DFT results

## monoclinic Na3Sr2TaO6 in No. 12
r²SCAN results
n(Ta 5d) per atom summed over filled states: 2.4
occupied Ta 5d band centre relative to the VBM: -2.77 eV
n(O 2p) per atom summed over filled states: 5.2
occupied O 2p band centre relative to the VBM: -1.33 eV